First-principles data

| formula | symmetry | theory | result |
|---|---|---|---|
| CaPbTe2 | Cmmm | r2SCAN | volume of the conventional unit cell (Z = 2) 270.7 Å³ |
| Ti3Ge | Pm-3m | PBEsol | volume of the conventional unit cell (Z = 1) 62.04 Å³ |